crystal & symmetry & method & lattice constant a [Å] & density [g/cm³] & longest distance from Cr to its first shell of neighbours [Å] \\
\hline
Cr$_7$Ge & Pm-3, No. 200 & r²SCAN & 4.535 & 7.775 & 2.777 \\